Simulation summary

According to r2SCAN+rVV10, DyCl3 (space group C2/m) (temperature: 300) has a lattice thermal conductivity along c at 300 K by the Boltzmann equation in r2SCAN of 0.57 W/(m K).
According to r2SCAN+rVV10, MgAl₂Te₄ (space group Amm2, #38) (temperature: 300) has a lattice thermal conductivity along c at 300 K by the Boltzmann equation in r2SCAN of 2.60 W/(m K).